DFT results

formula  space group  theory  total energy with respect to the C2221-ordered phase [meV per atom]
AlGa₂N₃  C222  PET-OMAD-S (machine-learned potential)  0.463